With r2SCAN shifted to the HSE06 gap, we obtain for RuLi2F6 (#136) a refractive index at 589 nm (E ⊥ c) of 1.63 and a n (E ∥ c, λ = 589 nm) of 1.67.
Calculations on Ni2Mn (#12) with PBEsol (remark: not the ground state) yield a net spin moment of 1.4 μB/atom.
With r2SCAN with HSE06 band edges, we obtain for Cu on Zn's site in Cu2ZnIn2S5 (Cm) an E(0/-) - E_VBM of 0.58 eV and an E_CBM - E(0/-) of 0.57 eV.
Calculations on CaAs2P (P-1) with r2SCAN+rVV10 yield a decomposition energy ΔEd (compound minus competing phases) of 25 meV/atom and a density of states at the Fermi level of 0.01 per eV per atom.